Simulation summary

r²SCAN gives the CO2Ti3 (0 0 1) surface [Fddd, orthorhombic] (outermost layer a half layer of Ti2O2, subsurface Ti2CO) a work function φ of 2.9 eV. Boltzmann equation in r²SCAN+U gives the sodium lead nickel oxide Na2PbNiO4 [P4122, tetragonal] (temperature: 300) (remark: without scattering by spins) an average lattice thermal conductivity at 300 K (r2SCAN+U) of 4.79 W/m·K, a lowest directional κL at 300 K (r2SCAN+U, phonon BTE) of 4.39 W/m·K and a κ_lat anisotropy ratio (max/min) at 300 K from BTE calculations using r2SCAN with a Hubbard U correction of 1.27. PBEsol+DMFT predicts that trinickel tetraselenide [C2/m, monoclinic] (fixed Pd3Se4 cell) has a long-time d-shell moment in the paramagnet (maximum over sites) of 0.239 μ_B, a highest instantaneous on-site magnetic moment of the d electrons of 1.110 μ_B and a quasiparticle mass renormalization of 1.397. r²SCAN predicts that the (0 1 0) surface plane of calcium bismuth rhodium oxide CaBi2RhO6 [P21/c, monoclinic] (outermost layer a half layer of O, subsurface O, BiO, CaRh, BiO, O, 2 O and O) has a surface formation energy of 0.8 J m⁻². r²SCAN gives the scandium cobalt germanide ScCo3Ge2 [P6/mmm, hexagonal] a first-neighbor distance r(Co–Ge) of 2.35 Å and a first-neighbor distance r(Sc–Ge) of 2.93 Å. r²SCAN gives the dysprosium osmium boride DyOsB2 [Pnma, orthorhombic] an electron occupation of the 5d subshell per dysprosium atom of 2.2, a band center ε_5d − EF of occupied Dy states of -3.13 eV, an electron occupation of the 5d subshell per osmium atom of 6.8, a band center ε_5d − EF of occupied Os states of -3.18 eV, an electron occupation of the 2p subshell per boron atom of 2.5 and a band center ε_2p − EF of occupied B states of -4.31 eV. r²SCAN predicts that the rhodium tin boride Rh6Sn4B [P63/mmc, hexagonal] has a relative change in cell parameter a (%) for a relative volume change of 1% of 0.32 and a Δc/c (%) per 1% ΔV/V of 0.36. PBEsol gives RbMgH2F [P4/mmm] a minimum optical phonon frequency ω_min at the Γ point (imaginary modes negative) of 157.8 cm^-1, an ε∞ (isotropic average) of 3.142, a long-wavelength index of refraction (isotropic average) of 1.772 and a Δn (ne − no) of -0.101. MS-PBEl gives Cs2GeP2 [Ibam, orthorhombic] a V/N of 37 A^3/atom. r²SCAN+rVV10 predicts that the As2OSr4 (1 0 1) surface [I4/mmm, tetragonal] (outermost layer a half layer of SrO, subsurface Sr, from the bulk band edges) has a surface ionisation energy of 2.6 eV. r²SCAN predicts that As2CsO8Pu [P-3, trigonal] has an energy above the convex hull of 16 meV atom⁻¹, a cohesive energy per atom of 4.65 eV atom⁻¹, a density ρ of 4.82 g/cc and a SOC-corrected formation energy of -1.984 eV atom⁻¹. r²SCAN + SOC predicts that Ba3Sc2(PO4)4 [P21/c] has a band gap Eg including spin-orbit coupling (r2SCAN) of 5.46 eV.